{"compound": "ScPt2Si3", "space_group": "C2/m", "method": "DFT (r2SCAN)", "Drude plasma energy ħΩ_p [eV]": 3.60, "rms Fermi velocity ⟨v_F²⟩^(1/2) [×10⁵ m/s]": 5.89, "resistivity–mean free path product (ρλ) [×10⁻¹⁶ Ω m²]": 23.6, "lowest plasma frequency ω_p [eV]": 2.19, "plasma frequency along the direction where it is highest [eV]": 4.71, "product of bulk resistivity and mean free path (ρ_0λ) along the optimal axis [×10⁻¹⁶ Ω m²]": 13.9}
{"compound": "Ag₁₅Pt", "space_group": "P6̄m2", "method": "DFT (r2SCAN)", "Drude plasma energy ħΩ_p [eV]": 6.94, "rms Fermi velocity ⟨v_F²⟩^(1/2) [×10⁵ m/s]": 11.0, "resistivity–mean free path product (ρλ) [×10⁻¹⁶ Ω m²]": 11.9, "lowest plasma frequency ω_p [eV]": 6.46, "plasma frequency along the direction where it is highest [eV]": 7.81, "product of bulk resistivity and mean free path (ρ_0λ) along the optimal axis [×10⁻¹⁶ Ω m²]": 10.1}
{"compound": "Tl₃Ac", "space_group": "Pm3̄m", "method": "DFT (r2SCAN)", "Drude plasma energy ħΩ_p [eV]": 5.60, "rms Fermi velocity ⟨v_F²⟩^(1/2) [×10⁵ m/s]": 8.09, "resistivity–mean free path product (ρλ) [×10⁻¹⁶ Ω m²]": 13.7}
{"compound": "Ni3InSn5", "space_group": "P6/mmm", "method": "DFT (r2SCAN)", "Drude plasma energy ħΩ_p [eV]": 5.40, "rms Fermi velocity ⟨v_F²⟩^(1/2) [×10⁵ m/s]": 6.13, "resistivity–mean free path product (ρλ) [×10⁻¹⁶ Ω m²]": 11.2, "lowest plasma frequency ω_p [eV]": 4.92, "plasma frequency along the direction where it is highest [eV]": 6.24, "product of bulk resistivity and mean free path (ρ_0λ) along the optimal axis [×10⁻¹⁶ Ω m²]": 8.76}
{"compound": "Sr4Cu3In", "space_group": "Pmm2", "method": "DFT (r2SCAN)", "Drude plasma energy ħΩ_p [eV]": 3.33, "rms Fermi velocity ⟨v_F²⟩^(1/2) [×10⁵ m/s]": 4.18, "resistivity–mean free path product (ρλ) [×10⁻¹⁶ Ω m²]": 20.9, "lowest plasma frequency ω_p [eV]": 2.33, "plasma frequency along the direction where it is highest [eV]": 4.11, "product of bulk resistivity and mean free path (ρ_0λ) along the optimal axis [×10⁻¹⁶ Ω m²]": 14.6}
{"compound": "GaRhZr", "space_group": "P6₃/mmc", "method": "DFT (r2SCAN)", "Drude plasma energy ħΩ_p [eV]": 4.76, "rms Fermi velocity ⟨v_F²⟩^(1/2) [×10⁵ m/s]": 4.76, "resistivity–mean free path product (ρλ) [×10⁻¹⁶ Ω m²]": 11.5, "lowest plasma frequency ω_p [eV]": 4.17, "plasma frequency along the direction where it is highest [eV]": 5.74, "product of bulk resistivity and mean free path (ρ_0λ) along the optimal axis [×10⁻¹⁶ Ω m²]": 7.77}
{"compound": "Fe₄MnTi₅", "space_group": "P4/mmm", "method": "DFT (r2SCAN)", "Drude plasma energy ħΩ_p [eV]": 3.77, "rms Fermi velocity ⟨v_F²⟩^(1/2) [×10⁵ m/s]": 4.58, "resistivity–mean free path product (ρλ) [×10⁻¹⁶ Ω m²]": 18.0, "lowest plasma frequency ω_p [eV]": 3.21, "plasma frequency along the direction where it is highest [eV]": 4.02, "product of bulk resistivity and mean free path (ρ_0λ) along the optimal axis [×10⁻¹⁶ Ω m²]": 15.5}
{"compound": "Au₄AgPd₃", "space_group": "I4/mmm", "method": "DFT (r2SCAN)", "Drude plasma energy ħΩ_p [eV]": 5.23, "rms Fermi velocity ⟨v_F²⟩^(1/2) [×10⁵ m/s]": 7.57, "resistivity–mean free path product (ρλ) [×10⁻¹⁶ Ω m²]": 14.9, "lowest plasma frequency ω_p [eV]": 4.77, "plasma frequency along the direction where it is highest [eV]": 5.45, "product of bulk resistivity and mean free path (ρ_0λ) along the optimal axis [×10⁻¹⁶ Ω m²]": 13.5}
{"compound": "AuCo₂Hf", "space_group": "P4/mmm", "method": "DFT (r2SCAN)", "Drude plasma energy ħΩ_p [eV]": 2.97, "rms Fermi velocity ⟨v_F²⟩^(1/2) [×10⁵ m/s]": 4.15, "resistivity–mean free path product (ρλ) [×10⁻¹⁶ Ω m²]": 26.4, "lowest plasma frequency ω_p [eV]": 2.71, "plasma frequency along the direction where it is highest [eV]": 3.09, "product of bulk resistivity and mean free path (ρ_0λ) along the optimal axis [×10⁻¹⁶ Ω m²]": 24.4}
{"compound": "HoNiGe", "space_group": "Pnma", "method": "DFT (r2SCAN)", "Drude plasma energy ħΩ_p [eV]": 3.62, "rms Fermi velocity ⟨v_F²⟩^(1/2) [×10⁵ m/s]": 4.04, "resistivity–mean free path product (ρλ) [×10⁻¹⁶ Ω m²]": 16.0, "lowest plasma frequency ω_p [eV]": 3.20, "plasma frequency along the direction where it is highest [eV]": 4.32, "product of bulk resistivity and mean free path (ρ_0λ) along the optimal axis [×10⁻¹⁶ Ω m²]": 10.9}
{"compound": "CeEuPt2Ge4", "space_group": "Amm2", "method": "DFT (r2SCAN)", "Drude plasma energy ħΩ_p [eV]": 3.29, "rms Fermi velocity ⟨v_F²⟩^(1/2) [×10⁵ m/s]": 3.84, "resistivity–mean free path product (ρλ) [×10⁻¹⁶ Ω m²]": 19.1, "lowest plasma frequency ω_p [eV]": 2.01, "plasma frequency along the direction where it is highest [eV]": 4.09, "product of bulk resistivity and mean free path (ρ_0λ) along the optimal axis [×10⁻¹⁶ Ω m²]": 12.3}
{"compound": "Al₂Ga₇Mg₂", "space_group": "P1̄", "method": "DFT (r2SCAN)", "Drude plasma energy ħΩ_p [eV]": 5.51, "rms Fermi velocity ⟨v_F²⟩^(1/2) [×10⁵ m/s]": 7.93, "resistivity–mean free path product (ρλ) [×10⁻¹⁶ Ω m²]": 14.0, "lowest plasma frequency ω_p [eV]": 4.58, "plasma frequency along the direction where it is highest [eV]": 6.53, "product of bulk resistivity and mean free path (ρ_0λ) along the optimal axis [×10⁻¹⁶ Ω m²]": 10.8}
{"compound": "Fe₃ScSi₂", "space_group": "P6/mmm", "method": "DFT (r2SCAN)", "Drude plasma energy ħΩ_p [eV]": 1.58, "rms Fermi velocity ⟨v_F²⟩^(1/2) [×10⁵ m/s]": 2.85, "resistivity–mean free path product (ρλ) [×10⁻¹⁶ Ω m²]": 59.0, "lowest plasma frequency ω_p [eV]": 1.41, "plasma frequency along the direction where it is highest [eV]": 1.88, "product of bulk resistivity and mean free path (ρ_0λ) along the optimal axis [×10⁻¹⁶ Ω m²]": 48.1}
{"compound": "SnPtS₃", "space_group": "Pnma", "method": "r²SCAN+rVV10", "Drude plasma energy ħΩ_p [eV]": 0.56, "rms Fermi velocity ⟨v_F²⟩^(1/2) [×10⁵ m/s]": 1.96, "resistivity–mean free path product (ρλ) [×10⁻¹⁶ Ω m²]": 341, "lowest plasma frequency ω_p [eV]": 0.51, "plasma frequency along the direction where it is highest [eV]": 0.61, "product of bulk resistivity and mean free path (ρ_0λ) along the optimal axis [×10⁻¹⁶ Ω m²]": 269}
{"compound": "V₂IrS₄", "space_group": "C2/m", "method": "DFT (r2SCAN)", "Drude plasma energy ħΩ_p [eV]": 1.22, "rms Fermi velocity ⟨v_F²⟩^(1/2) [×10⁵ m/s]": 1.87, "resistivity–mean free path product (ρλ) [×10⁻¹⁶ Ω m²]": 66.5, "lowest plasma frequency ω_p [eV]": 1.12, "plasma frequency along the direction where it is highest [eV]": 1.34, "product of bulk resistivity and mean free path (ρ_0λ) along the optimal axis [×10⁻¹⁶ Ω m²]": 55.0}
{"compound": "Ga₂InMg₅", "space_group": "Imm2", "method": "DFT (r2SCAN)", "Drude plasma energy ħΩ_p [eV]": 7.04, "rms Fermi velocity ⟨v_F²⟩^(1/2) [×10⁵ m/s]": 10.7, "resistivity–mean free path product (ρλ) [×10⁻¹⁶ Ω m²]": 10.9, "lowest plasma frequency ω_p [eV]": 5.58, "plasma frequency along the direction where it is highest [eV]": 7.95, "product of bulk resistivity and mean free path (ρ_0λ) along the optimal axis [×10⁻¹⁶ Ω m²]": 8.89}
{"compound": "IrNi₂", "space_group": "Cmcm", "method": "DFT (r2SCAN)", "Drude plasma energy ħΩ_p [eV]": 5.01, "rms Fermi velocity ⟨v_F²⟩^(1/2) [×10⁵ m/s]": 2.98, "resistivity–mean free path product (ρλ) [×10⁻¹⁶ Ω m²]": 6.82, "lowest plasma frequency ω_p [eV]": 3.80, "plasma frequency along the direction where it is highest [eV]": 5.77, "product of bulk resistivity and mean free path (ρ_0λ) along the optimal axis [×10⁻¹⁶ Ω m²]": 5.41}
{"compound": "Co₈Mn", "space_group": "I4/mmm", "method": "DFT (r2SCAN)", "Drude plasma energy ħΩ_p [eV]": 6.26, "rms Fermi velocity ⟨v_F²⟩^(1/2) [×10⁵ m/s]": 5.31, "resistivity–mean free path product (ρλ) [×10⁻¹⁶ Ω m²]": 9.02, "lowest plasma frequency ω_p [eV]": 6.14, "plasma frequency along the direction where it is highest [eV]": 6.49, "product of bulk resistivity and mean free path (ρ_0λ) along the optimal axis [×10⁻¹⁶ Ω m²]": 6.86}
{"compound": "Ga₅PdIr₄", "space_group": "P4/mmm", "method": "DFT (r2SCAN)", "Drude plasma energy ħΩ_p [eV]": 5.38, "rms Fermi velocity ⟨v_F²⟩^(1/2) [×10⁵ m/s]": 8.47, "resistivity–mean free path product (ρλ) [×10⁻¹⁶ Ω m²]": 15.3, "lowest plasma frequency ω_p [eV]": 5.04, "plasma frequency along the direction where it is highest [eV]": 5.99, "product of bulk resistivity and mean free path (ρ_0λ) along the optimal axis [×10⁻¹⁶ Ω m²]": 12.4}
{"compound": "Pd₅Ca₂Si₃", "space_group": "Ibam", "method": "DFT (r2SCAN)", "Drude plasma energy ħΩ_p [eV]": 3.31, "rms Fermi velocity ⟨v_F²⟩^(1/2) [×10⁵ m/s]": 4.40, "resistivity–mean free path product (ρλ) [×10⁻¹⁶ Ω m²]": 21.1, "lowest plasma frequency ω_p [eV]": 2.41, "plasma frequency along the direction where it is highest [eV]": 4.29, "product of bulk resistivity and mean free path (ρ_0λ) along the optimal axis [×10⁻¹⁶ Ω m²]": 13.2}
{"compound": "Ga₃Zn₄La₂Si", "space_group": "P4̄m2", "method": "DFT (r2SCAN)", "Drude plasma energy ħΩ_p [eV]": 3.83, "rms Fermi velocity ⟨v_F²⟩^(1/2) [×10⁵ m/s]": 6.19, "resistivity–mean free path product (ρλ) [×10⁻¹⁶ Ω m²]": 22.4, "lowest plasma frequency ω_p [eV]": 3.10, "plasma frequency along the direction where it is highest [eV]": 4.14, "product of bulk resistivity and mean free path (ρ_0λ) along the optimal axis [×10⁻¹⁶ Ω m²]": 19.7}
{"compound": "Pt₂Y₇S₂", "space_group": "Imm2", "method": "DFT (r2SCAN)", "Drude plasma energy ħΩ_p [eV]": 2.01, "rms Fermi velocity ⟨v_F²⟩^(1/2) [×10⁵ m/s]": 2.34, "resistivity–mean free path product (ρλ) [×10⁻¹⁶ Ω m²]": 31.1, "lowest plasma frequency ω_p [eV]": 1.03, "plasma frequency along the direction where it is highest [eV]": 3.15, "product of bulk resistivity and mean free path (ρ_0λ) along the optimal axis [×10⁻¹⁶ Ω m²]": 13.4}
{"compound": "TiMnIrZn", "space_group": "F-43m", "method": "DFT (r2SCAN)", "Drude plasma energy ħΩ_p [eV]": 3.88, "rms Fermi velocity ⟨v_F²⟩^(1/2) [×10⁵ m/s]": 3.74, "resistivity–mean free path product (ρλ) [×10⁻¹⁶ Ω m²]": 13.8, "current spin polarization [%]": 66}
{"compound": "Zn₂PtSr₂", "space_group": "C2/m", "method": "DFT (r2SCAN)", "Drude plasma energy ħΩ_p [eV]": 3.31, "rms Fermi velocity ⟨v_F²⟩^(1/2) [×10⁵ m/s]": 4.28, "resistivity–mean free path product (ρλ) [×10⁻¹⁶ Ω m²]": 21.2, "lowest plasma frequency ω_p [eV]": 2.78, "plasma frequency along the direction where it is highest [eV]": 3.78, "product of bulk resistivity and mean free path (ρ_0λ) along the optimal axis [×10⁻¹⁶ Ω m²]": 16.9}